## DyPdSn in Pnma
r²SCAN results
conventional cell volume: 262.7 Å³
number of formula units Z: 4

## AsILi6Te in No. 63
r2SCAN+rVV10 results
conventional cell volume: 781.6 Å³
number of formula units Z: 4

## PbZrN2 in P4/nmm
r²SCAN results
conventional cell volume: 131.6 Å³
number of formula units Z: 2

## GaMnNi2 in No. 225
r2SCAN+rVV10 results
conventional cell volume: 189.8 Å³
number of atoms in the cell: 16

## Nb8Re in No. 139
r²SCAN results
conventional cell volume: 316.0 Å³
number of formula units Z: 2

## BNi2 in No. 194
MACE-MPA-0 (machine-learned potential) results
conventional cell volume (6 atoms): 55.27 Å³
volume per atom: 9.212 Å³

## Cu2GaGe3 in P-4m2
HSE results
conventional cell volume (Z = 1): 101.3 Å³

## RbKBi2F8 in C2/m
PET-MAD-S 1.6 (machine-learned potential) results
conventional cell volume: 425.2 Å³
number of formula units Z: 2